DFT results

tetragonal Ru4MoGe3 [I4/mmm] by SCAN (remark: doubtful) => spin polarisation in the vicinity of the Fermi level 62.49 %
cubic NiFeSr2O6 [Fm-3m], neutral Ni vacancy (VNi), 40-atom host supercell by r2SCAN (remark: doubtful) => spin polarisation in the vicinity of the Fermi level -39.44 %